Simulation summary

According to PBEsol+DMFT, Mo3AlGa2Sb3 (Fmm2) (-0.8% biaxial strain in the (100) plane) has an electronic specific-heat coefficient γ of 2.970 mJ/(mol K²).

According to r2SCAN meta-GGA, intermetallic RuRhPd (P4/nmm) has an E above hull of 43 meV atom⁻¹, an E_coh of 5.24 eV per atom, a density of states at the Fermi energy of 1.15 per eV per atom, a γ_band of 8.13 mJ/(mol K²) and a mass density of 12.24 g cm⁻³.

According to r2SCAN meta-GGA, intermetallic Ta3Nb3Au (P-1) has an E above hull of 50 meV atom⁻¹, an E_coh of 6.70 eV per atom, a density of states at the Fermi energy of 0.85 per eV per atom, a γ_band of 14.00 mJ/(mol K²), a mass density of 13.58 g cm⁻³ and a heat of formation with spin-orbit effects included of -0.056 eV per atom.

According to r2SCAN meta-GGA, the lanthanum magnesium boride LaMgB (Cmcm) has an E above hull of 51 meV atom⁻¹, an E_coh of 4.23 eV per atom, a density of states at the Fermi energy of 0.55 per eV per atom, a γ_band of 3.90 mJ/(mol K²) and a mass density of 4.41 g cm⁻³.

According to r2SCAN meta-GGA, GeSi3 (Fmm2) has a lowest zone-center optical phonon frequency (negative if imaginary) of 135.7 1/cm, an orientation-averaged linear thermal expansion coefficient αL(300 K) of 3.072 ×10⁻⁶ K⁻¹, a Grüneisen parameter at 300 K of 0.486, a heat capacity Cp at 300 K of 82.96 J/(mol K) and a standard entropy at 298.15 K of 89.28 J/(mol K).

At the PBEsol+DMFT level, intermetallic Al4NbGa3 (I4/mmm) shows an electronic specific-heat coefficient γ of 6.864 mJ/(mol K²).

According to r2SCAN meta-GGA, intermetallic ZrCoIn5 (P4/mmm) has an E above hull of 42 meV atom⁻¹, an E_coh of 3.37 eV per atom, a density of states at the Fermi energy of 0.40 per eV per atom, a γ_band of 6.51 mJ/(mol K²) and a mass density of 8.26 g cm⁻³.

According to PBEsol+DMFT, niobium monoxide (NbO) (Pm-3m) (under uniaxial strain of -0.75% in the [111] direction) has an electronic specific-heat coefficient γ of 2.558 mJ/(mol K²). In experiments on unstrained NbO (ordered defect NaCl, Pm-3m), the Sommerfeld coefficient is 2.48 mJ/(mol K²).